LDA+SOC gives C4 Ge1 Si3 Sn2 [P3m1, No. 156] a calculated band gap of 0.00 eV.
HSE06 hybrid DFT predicts that C20H26MnN4O12S2 [P-1, No. 2] has a calculated band gap of 2.39 eV.